{"formula": "orthorhombic Sr2SnO4", "sg": "Pbam", "xc": "r²SCAN", "energy above the hull (EAH) [meV atom⁻¹]": 36, "E_coh [eV/atom]": 5.21, "theoretical density [g/cm3]": 5.73, "ΔEf with SOC [eV/atom]": -2.603}
{"formula": "orthorhombic YAlO3", "sg": "Imma", "xc": "r²SCAN", "energy above the hull (EAH) [meV atom⁻¹]": 25, "E_coh [eV/atom]": 6.86, "theoretical density [g/cm3]": 5.38, "experiment": "YAlO3 (orthorhombic, Pnma): density 5.35 g/cm³ (single crystal, undoped)"}
{"formula": "NaMnBO3", "sg": "C2/c", "xc": "r2SCAN+U", "energy above the hull (EAH) [meV atom⁻¹]": 16, "theoretical density [g/cm3]": 3.51}
{"formula": "tetragonal Pb6(BAs4O16)(AsO4)", "sg": "P-4", "xc": "r²SCAN", "energy above the hull (EAH) [meV atom⁻¹]": 0.0, "E_coh [eV/atom]": 4.48, "theoretical density [g/cm3]": 6.36, "ΔEf with SOC [eV/atom]": -1.465, "experiment": "Pb6(AsO4)(B(AsO4)4) (phase not stated): density 6.476 g/cm³ (single crystal, X-ray density)"}
{"formula": "orthorhombic SrRh2O4", "sg": "Pmmn", "xc": "r²SCAN", "energy above the hull (EAH) [meV atom⁻¹]": 5, "E_coh [eV/atom]": 5.03, "theoretical density [g/cm3]": 6.33}
{"formula": "monoclinic BiIrI6", "sg": "C2", "xc": "r2SCAN+rVV10", "energy above the hull (EAH) [meV atom⁻¹]": 48, "E_coh [eV/atom]": 2.67, "theoretical density [g/cm3]": 6.25, "ΔEf with SOC [eV/atom]": -0.258}
{"formula": "orthorhombic RbLuMnS3", "sg": "Cmcm", "xc": "r2SCAN+rVV10", "energy above the hull (EAH) [meV atom⁻¹]": 4, "E_coh [eV/atom]": 4.80, "theoretical density [g/cm3]": 4.59}
{"formula": "C10H13CuN3O6", "sg": "P-1", "xc": "r2SCAN+rVV10", "energy above the hull (EAH) [meV atom⁻¹]": 239, "E_coh [eV/atom]": 4.73, "theoretical density [g/cm3]": 1.92}
{"formula": "triclinic C15H8Br2N2", "sg": "P-1", "xc": "r2SCAN+rVV10", "energy above the hull (EAH) [meV atom⁻¹]": 427, "E_coh [eV/atom]": 5.28, "theoretical density [g/cm3]": 1.93}
{"formula": "SrEuSi2N4", "sg": "I-4", "xc": "r²SCAN", "energy above the hull (EAH) [meV atom⁻¹]": 59, "E_coh [eV/atom]": 5.39, "theoretical density [g/cm3]": 5.61}
{"formula": "cubic Tl2BiNpO6", "sg": "Fm-3m", "xc": "r²SCAN", "energy above the hull (EAH) [meV atom⁻¹]": 92, "E_coh [eV/atom]": 4.55, "theoretical density [g/cm3]": 9.52, "ΔEf with SOC [eV/atom]": -1.710}
{"formula": "NaBaClF2", "sg": "P4mm", "xc": "r²SCAN", "energy above the hull (EAH) [meV atom⁻¹]": 72, "E_coh [eV/atom]": 4.52, "theoretical density [g/cm3]": 3.38}
{"formula": "trigonal Fr2PdC2", "sg": "P-3m1", "xc": "r²SCAN", "energy above the hull (EAH) [meV atom⁻¹]": 45, "theoretical density [g/cm3]": 6.21, "ΔEf with SOC [eV/atom]": -0.001}
{"formula": "orthorhombic MgGaF5", "sg": "P2_12_12_1", "xc": "r²SCAN", "energy above the hull (EAH) [meV atom⁻¹]": 37, "E_coh [eV/atom]": 4.54, "theoretical density [g/cm3]": 4.01}
{"formula": "LaYO2Te", "sg": "I4mm", "xc": "r²SCAN", "energy above the hull (EAH) [meV atom⁻¹]": 21, "E_coh [eV/atom]": 6.46, "theoretical density [g/cm3]": 6.18, "ΔEf with SOC [eV/atom]": -3.255}
{"formula": "cubic YbMgNiH4", "sg": "P2_13", "xc": "r²SCAN", "energy above the hull (EAH) [meV atom⁻¹]": 24, "E_coh [eV/atom]": 2.99, "theoretical density [g/cm3]": 5.99, "ΔEf with SOC [eV/atom]": -0.451}
{"formula": "Na2LiMgH5", "sg": "Cmc21", "xc": "r²SCAN", "energy above the hull (EAH) [meV atom⁻¹]": 58, "E_coh [eV/atom]": 2.18, "theoretical density [g/cm3]": 1.30}
{"formula": "hexagonal CsHoS2", "sg": "P6_3/mmc", "xc": "r2SCAN+rVV10", "remark": "4f levels left out", "energy above the hull (EAH) [meV atom⁻¹]": 0.0, "theoretical density [g/cm3]": 5.34}
{"formula": "trigonal BaHgPaBr6", "sg": "P-31c", "xc": "r2SCAN+rVV10", "energy above the hull (EAH) [meV atom⁻¹]": 122, "E_coh [eV/atom]": 3.75, "theoretical density [g/cm3]": 4.61, "ΔEf with SOC [eV/atom]": -1.654}
{"formula": "monoclinic BaZnMnF7", "sg": "P2_1/c", "xc": "r2SCAN+U", "energy above the hull (EAH) [meV atom⁻¹]": 7, "theoretical density [g/cm3]": 4.89}
{"formula": "triclinic FeBr3", "sg": "P1", "xc": "r2SCAN+U+rVV10", "energy above the hull (EAH) [meV atom⁻¹]": 85, "theoretical density [g/cm3]": 3.85, "experiment": "FeBr3 (phase not stated): density 4.5 g/cm³ (298 K, hexagonal crystals)"}
{"formula": "tetragonal SrCd2MnF8", "sg": "I-4", "xc": "r2SCAN+U", "energy above the hull (EAH) [meV atom⁻¹]": 31, "theoretical density [g/cm3]": 5.26}
{"formula": "monoclinic Ca2PbSnS4", "sg": "P2/m", "xc": "r²SCAN", "energy above the hull (EAH) [meV atom⁻¹]": 59, "E_coh [eV/atom]": 4.22, "theoretical density [g/cm3]": 4.50, "ΔEf with SOC [eV/atom]": -1.423}
{"formula": "orthorhombic Sr2HgSbP", "sg": "Cmc2_1", "xc": "r2SCAN+rVV10", "energy above the hull (EAH) [meV atom⁻¹]": 4, "E_coh [eV/atom]": 3.18, "theoretical density [g/cm3]": 5.92, "ΔEf with SOC [eV/atom]": -1.003}
{"formula": "monoclinic K2Tl2MnCl6", "sg": "C2/m", "xc": "r2SCAN+U+rVV10", "energy above the hull (EAH) [meV atom⁻¹]": 53, "theoretical density [g/cm3]": 3.76, "ΔEf with SOC [eV/atom]": -1.617}
{"formula": "monoclinic Ba4ScU3O12", "sg": "C2/m", "xc": "r2SCAN+U", "energy above the hull (EAH) [meV atom⁻¹]": 26, "theoretical density [g/cm3]": 7.58}
{"formula": "rhombohedral Ca2PbUO6", "sg": "R3", "xc": "r²SCAN", "energy above the hull (EAH) [meV atom⁻¹]": 81, "E_coh [eV/atom]": 5.87, "theoretical density [g/cm3]": 6.57, "ΔEf with SOC [eV/atom]": -2.917}
{"formula": "Rb4CdSb2", "sg": "R-3m", "xc": "r2SCAN+rVV10", "energy above the hull (EAH) [meV atom⁻¹]": 0.0, "E_coh [eV/atom]": 1.99, "theoretical density [g/cm3]": 3.40, "ΔEf with SOC [eV/atom]": -0.526}
{"formula": "orthorhombic Ag3SbF8", "sg": "C222", "xc": "r2SCAN+rVV10", "energy above the hull (EAH) [meV atom⁻¹]": 129, "E_coh [eV/atom]": 3.38, "theoretical density [g/cm3]": 5.00, "ΔEf with SOC [eV/atom]": -1.754}
{"formula": "orthorhombic Pb2FePuO8", "sg": "Cmmm", "xc": "r²SCAN", "energy above the hull (EAH) [meV atom⁻¹]": 101, "E_coh [eV/atom]": 4.66, "theoretical density [g/cm3]": 8.73, "ΔEf with SOC [eV/atom]": -1.640}
{"formula": "RaSr4Cl10", "sg": "R-3m", "xc": "r2SCAN+rVV10", "energy above the hull (EAH) [meV atom⁻¹]": 21, "E_coh [eV/atom]": 4.42, "theoretical density [g/cm3]": 3.51, "ΔEf with SOC [eV/atom]": -2.919}
{"formula": "tetragonal Tl2NbOF5", "sg": "I4mm", "xc": "r2SCAN+rVV10", "energy above the hull (EAH) [meV atom⁻¹]": 42, "E_coh [eV/atom]": 4.79, "theoretical density [g/cm3]": 6.40, "ΔEf with SOC [eV/atom]": -2.659}